Formula & Space group & Method & Bulk modulus B [GPa] \\
\hline
ScPt$_{6}$Zn & #123 & DFT (PBEsol) & 236 \\